## tetragonal Ba2O6SnTa in P4/mmm
DFT (r2SCAN) results
cell parameter a: 4.153 Å
c-axis length: 8.418 Å
ρ_calc: 7.668 g/cm³
⟨d_NN⟩: 2.212 Å

## P4/nmm AgLaOS(001) on P213 ZrOS(100)
r²SCAN+rVV10 results
work of separation: 2.02 J/m2
shortest interatomic distance across the interface: 2.42 Å
dipole potential step across the interface: 0.75 eV